When Cs3Ag2Br6 (I4/mmm, No. 139) is calculated with r2SCAN+rVV10, the reflectance trough wavelength is 500 nm and the reflectance at the dip is 4 %.

When Rb2Cr2GeSe6 (C2/m) is calculated with r2SCAN+rVV10, the Rb 4p orbital occupancy per atom is 6.0, the occupied Rb 4p band centre relative to the VBM is -11.40 eV, the Cr 3d orbital occupancy per atom is 4.7, the occupied Cr 3d band centre relative to the VBM is -1.89 eV, the Ge 4s orbital occupancy per atom is 1.4 and the occupied Ge 4s band centre relative to the VBM is -8.80 eV.

When Ba3Fe2TiO9 (P-3m1, No. 164) is calculated with HSE06, the calculated band gap is 1.6 eV.

When Ba3SmInS6 (R-3c, No. 167) is calculated with r2SCAN+rVV10 shifted to the HSE06 gap, the n(E ⊥ c) at 589 nm is 2.42 and the refractive index for 589 nm light polarised parallel to the c-axis is 2.53.

When Rb3Sr2UO6 (C2/m, No. 12) is calculated with HSE06, the calculated band gap is 3.7 eV.

When Eu2AuGe3 (Fmmm, No. 69) is calculated with r2SCAN, the relative change in magnetic moment per unit volumetric strain, (dM/M)/(dV/V) is 0.02 and the bulk modulus is 59.6 GPa.

We ran LDA on Au2Mn (I4/mmm, No. 139) and found that its DOS within ~0.2 eV of E_F is 0.327 states/eV per atom, its average band velocity magnitude at E_F is 7.517 10⁵ m/s, its spin polarisation in the vicinity of the Fermi level is -3.80 % and its largest local spin magnetic moment μ_spin is 3.712 μB. Experiment gives it an ordered moment of 3.04 μB (tetragonal, for Mn, 290 K).

When CrVSbTe3 (Pnma, No. 62) is calculated with r2SCAN+rVV10, the maximum magnetic moment on an individual atom is 3.16 μB, the saturation magnetic polarisation J_s is 0.00 T, the magnitude of the spin polarization at the Fermi level is 0.00 % and the energy of the lowest non-ferromagnetic order relative to the ferromagnetic state is -11.3 meV per magnetic atom.

We ran r2SCAN+rVV10 on Fm-3m Xe(110) on Pn-3m Cu2O(110) and found that its work of interfacial separation is 0.28 J/m², its shortest distance across the interface is 2.67 angstrom and its interface dipole (ID) is -1.38 eV.

We ran r2SCAN on Ca2Pd3 (Immm, No. 71) and found that its Drude plasma energy ħΩ_p is 3.71 eV, its Fermi-surface rms average of v_F is 6.01 ×10⁵ m/s, its figure of merit ρ_0λ is 22.8 ×10⁻¹⁶ Ω m², its plasma frequency along the direction where it is lowest is 3.09 eV, its Drude plasma energy (maximum over directions) is 4.09 eV and its product of bulk resistivity and mean free path (ρ_0λ) along the optimal axis is 19.1 ×10⁻¹⁶ Ω m².

We ran r2SCAN+U on Mn12O5F19 (P1, No. 1) and found that its density of electronic states at ε_F is 0.13 per eV per atom.

When YAg2BiSe4 (P2/m, No. 10) is calculated with r2SCAN, the energy offset between the first and second valence bands is 0.53 eV.

We ran HSE06+D3(BJ) on TiPt3S3Te5 (Cm, No. 8) and found that its calculated band gap is 0.0 eV.

When Li6OTe2 (P-3m1, No. 164) is calculated with r2SCAN, the D_calc is 3.517 g/cm³, the mean NN distance is 2.138 angstrom, the lattice parameter a is 6.033 angstrom, the c-axis length is 4.687 angstrom and the d_avg (Li site to first-shell neighbours) is 1.919 angstrom.

We ran HSE06 on ZrTiGe (I4/mmm, No. 139) and found that its lowest zone-center optical phonon frequency (negative if imaginary) is 118.9 1/cm.

We ran HSE06 on Mg3FeO4 (C2/m, No. 12) and found that its max. abs. magnetic moment per Fe atom (within atomic spheres) is 3.43 μB.

We ran r2SCAN on LiGaGeO4 (R-3, No. 148) (for T = 300 K) and found that its lattice thermal conductivity (k_L) is 6.9 W m⁻¹ K⁻¹, its isotope-pure lattice thermal conductivity (LTC) is 6.9 W m⁻¹ K⁻¹, its lattice thermal conductivity at a grain size of 100 nm is 3.9 W m⁻¹ K⁻¹, its phononic thermal diffusivity is 2.9 mm²/s, its C_V/V is 2.37 MJ/(m³ K) and its heat-capacity-weighted anharmonic phonon linewidth as a percentage of frequency is 1.3.

When Y3Al2 (P4/mbm) is calculated with r2SCAN, the V_zz(Al) is -1.09 ×10²¹ V/m², the aluminum electric field gradient (EFG) asymmetry parameter is 0.94, the magnitude of C_Q(Al) is 3.85 MHz and the position of the highest-frequency peak in the aluminum NQR spectrum is 1.03 MHz.

We ran r2SCAN on the 119Sn Mössbauer spectrum of HfRhIrSn (F-43m) and found that its δ_IS (Sn, rel. to CaSnO3 or SnO2) is 1.19 mm/s, its ΔE_Q(Sn) is -0.01 mm/s, its V_zz(Sn) is 0.169 ×10²¹ V/m² and its tin electric field gradient (EFG) asymmetry parameter is 0.00.

When ScPtP (P-6m2, No. 187) is calculated with r2SCAN, the ħω_p (intraband, unscreened) is 4.41 eV, the lowest unscreened intraband plasma energy over electric-field directions is 4.23 eV, the first (lowest) plasmon energy is 14.69 eV, the threshold photon energy ħω_ib for interband absorption is 0.89 eV, the α_s (opaque sample) is 53 % and the luminous transmittance T_lum for a 10 nm thin film is 32 %.

When MgRh3Sn2 (Cmmm, No. 65) is calculated with r2SCAN, the single-crystal elastic constant C44 is 74.0 GPa, the single-crystal elastic constant C55 is 74.1 GPa and the single-crystal elastic constant C66 is 100 GPa.

When Sr2Pt3AuGe4 (P-4m2, No. 115) is calculated with r2SCAN, the D_calc is 10.3 g/cm³.

When C8H10CdCl2N4 (Pc, No. 7) is calculated with r2SCAN+rVV10, the dE_g/dP is -337 meV/GPa, the calculated hydrostatic deformation potential of the gap (dE_g/dlnV) is 4.41 eV, the calculated derivative of the smallest direct gap with respect to ln V is 4.41 eV and the bulk modulus is 13.1 GPa.

When TaIrGe (F-43m) is calculated with mBJ, the direction-averaged hole mass m_h (harmonic mean) is 0.679 m0.